1. PtSnSe4 (C2/m): r2SCAN+rVV10 elastic constant (C11) 40.0 GPa, elastic constant (C12) 19.9 GPa, elastic constant (C13) 19.4 GPa, elastic constant (C22) 140 GPa, elastic constant (C23) 36.6 GPa, elastic constant (C33) 131 GPa
2. V2O3F3 (P1): r2SCAN+U elastic constant (C45) -0.8 GPa, elastic constant (C46) -1.3 GPa, elastic constant (C56) -19.3 GPa